DFT results

1. Au1 Ba1 Mg2 Pt1 in I4mm: r2SCAN+D3(BJ) volume of the conventional unit cell 233.7 Å³, number of atoms in the cell 10
2. Ca1 N2 Si1 in Pbca: DFT-r2SCAN volume of the conventional unit cell 767.4 Å³, number of formula units Z 16
3. B4 Hf1 Nb1 in Immm: SevenNet-l3i5 (machine-learned potential) volume of the conventional unit cell 115.8 Å³, number of formula units Z 2, volume per atom 9.647 Å³
4. Cs1 K1 Se1 Te1 in P3m1: DFT (LDA) volume of the conventional unit cell 158.8 Å³, number of formula units Z 1